Computed values

Al₂CO in P4̄m2, No. 115 by r2SCAN meta-GGA -> unit cell volume (Z = 1) 44.26 Å³, volume per atom 11.06 Å³
Ba₂Mg₄Au₂ZnCd in P4mm, No. 99 by DFT (PBEsol) -> unit cell volume 511.1 Å³, number of atoms in the cell 20